Computed values

Sn3Se4 (R-3m), (01-18) surface, ending in half a plane of SnSe2 over Se
functional: r2SCAN+rVV10
γ$_{surf}$: 0.39 J m-2

V$_{2}$Se$_{3}$ (P2$_{1}$/m, No. 11), (010) surface plane, 9.8 Å film
functional: PBEsol+DMFT
largest lasting magnetic moment of any d shell in the paramagnetic regime: 0.889 μ_B
largest unscreened (instantaneous) d-shell local moment: 2.010 μ_B
effective mass enhancement: 1.693